First-principles data

With r²SCAN, we obtain for Os<sub>2</sub>EuB<sub>2</sub> (space group Fddd) a cell volume V (40 atoms) of 599.6 Å³.